DFT results

compound  symmetry  method  elastic Debye temperature [K]  experiment
W₂IrPt  P4/mmm  GGA-PBEsol  413.4  -
rocksalt PbTe  Fm-3m  GGA-PBEsol  185.8  Debye temperature = 130 K (rock salt, 300 K)
ScAgS₂  P3m1  r²SCAN  266.9  -
VMnGa  I4mm  GGA-PBEsol  496.3  -
Sc₂YAlN₄  Cm  GGA-PBEsol  741.8  -
Al4HfZrN4  P2/m  BEEF-vdW  615.7  -
CsRbTl₂Hg₂S₄  P2  PET-OMAD-S (machine-learned potential)  94.51  -
TaIr  P4/mmm  GGA-PBEsol  329.8  -